PBEsol+DMFT at 600 K with a fixed double counting, paramagnetic gives Co3Cu5 (R-3m, rhombohedral) (double counting: fixed, bands: pbesol, kelvin: 600) a paramagnet's gap by DMFT of 0.0 eV, a mass enhancement by DMFT of 2.08, an electronic heat capacity coefficient γ by DMFT, per formula unit of 56.9 mJ/(mol K²), a paramagnet's largest lasting local moment along one axis by DMFT of 0.82 μB and a largest instantaneous local moment along one axis by DMFT of 1.62 μB.
r²SCAN+DMFT at 600 K with a fixed double counting, paramagnetic gives HfTi5C6 (C2/m) a paramagnet's gap by DMFT of 0.0 eV, a mass enhancement by DMFT of 1.04, an electronic heat capacity coefficient γ by DMFT, per formula unit of 3.6 mJ/(mol K²), a largest instantaneous local moment along one axis by DMFT of 1.47 μB and a paramagnet's largest lasting local moment along one axis by DMFT of 0.04 μB.
PBEsol+DMFT at 600 K with a fixed double counting, paramagnetic gives Co3Ga2Ge2 (Immm, orthorhombic) a paramagnet's gap by DMFT of 0.0 eV, a mass enhancement by DMFT of 1.44, an electronic heat capacity coefficient γ by DMFT, per formula unit of 13.0 mJ/(mol K²), a largest instantaneous local moment along one axis by DMFT of 1.38 μB and a paramagnet's largest lasting local moment along one axis by DMFT of 0.24 μB.
r²SCAN+DMFT at 600 K with a fixed double counting, paramagnetic gives Fe6Co (R-3m, rhombohedral) a paramagnet's gap by DMFT of 0.0 eV, a largest instantaneous local moment along one axis by DMFT of 2.46 μB and a paramagnet's largest lasting local moment along one axis by DMFT of 2.01 μB.
PBEsol+DMFT at 600 K with a fixed double counting, paramagnetic gives Y7Co5Ni12 (P-3m1, trigonal) (double counting: fixed, bands: pbesol, kelvin: 600) a paramagnet's gap by DMFT of 0.0 eV, a mass enhancement by DMFT of 1.76, an electronic heat capacity coefficient γ by DMFT, per formula unit of 148.4 mJ/(mol K²), a paramagnet's largest lasting local moment along one axis by DMFT of 0.90 μB and a largest instantaneous local moment along one axis by DMFT of 1.59 μB.
r²SCAN+DMFT at 600 K with a fixed double counting, paramagnetic predicts that Mn3FeSi4 (R3, rhombohedral) has a paramagnet's gap by DMFT of 0.0 eV, a largest instantaneous local moment along one axis by DMFT of 1.89 μB and a paramagnet's largest lasting local moment along one axis by DMFT of 0.53 μB.
r²SCAN+DMFT at 600 K with a fixed double counting, paramagnetic predicts that Ni4AlSi3 (Pm, monoclinic) has a paramagnet's gap by DMFT of 0.0 eV, a mass enhancement by DMFT of 1.11, an electronic heat capacity coefficient γ by DMFT, per formula unit of 4.3 mJ/(mol K²), a largest instantaneous local moment along one axis by DMFT of 0.95 μB and a paramagnet's largest lasting local moment along one axis by DMFT of 0.04 μB.
r²SCAN+DMFT at 600 K with a fixed double counting, paramagnetic gives ScZr4Ti3Fe16 (P-43m, cubic) (double counting: fixed, bands: r2scan, kelvin: 600) a paramagnet's gap by DMFT of 0.0 eV.